Simulation summary

Compound	Symmetry	System	Functional	Remark	Result
ZrCuGe	P-62m	-	DFT-PBEsol	-	density of states N(E) averaged over approximately E_F ± 0.2 eV 0.567 states/eV per atom; VRH shear modulus G 77.25 GPa; aggregate Young's modulus Y (VRH) 196.8 GPa; elastic stiffness constant C11 220.9 GPa; elastic stiffness constant C12 95.52 GPa; elastic stiffness constant C13 111.3 GPa
YMnC2	P63/mmc	(11-20) slab, 8.4-Å-thick slab	DFT-PBEsol	doubtful	density of states N(E) averaged over approximately E_F ± 0.2 eV 0.464 states/eV per atom; spin polarization ratio near the Fermi energy -35.49 %
Sc6Sb5Se	C2/m	(010) surface, 6.1 Å film	SOGGA	-	density of states N(E) averaged over approximately E_F ± 0.2 eV 0.681 states/eV per atom
TiAgCoCu	Pmmm	at the lattice parameters of TiRhCoCu	BLYP	-	density of states N(E) averaged over approximately E_F ± 0.2 eV 1.125 states/eV per atom; ⟨v_F⟩ 1.962 10⁵ m/s; maximum site-projected spin moment 0.000 μ_B
U2Co3Si	P63/mmc	(10-10) slab, 4.4-Å-thick slab	optPBE-vdW	-	density of states N(E) averaged over approximately E_F ± 0.2 eV 1.776 states/eV per atom; spin polarization ratio near the Fermi energy 45.11 %; maximum site-projected spin moment 2.011 μ_B
HfCdMg2	P4/mmm	-	DFT-PBEsol	-	density of states N(E) averaged over approximately E_F ± 0.2 eV 0.672 states/eV per atom; ⟨v_F⟩ 4.482 10⁵ m/s
PdAgBr6	C2/m	+1.5% biaxial strain in (001), no Poisson relaxation	rev-vdW-DF2	-	density of states N(E) averaged over approximately E_F ± 0.2 eV 0.366 states/eV per atom
AgZnGa2	Cmcm	-	hybrid DFT (HSE06)	-	density of states N(E) averaged over approximately E_F ± 0.2 eV 0.260 states/eV per atom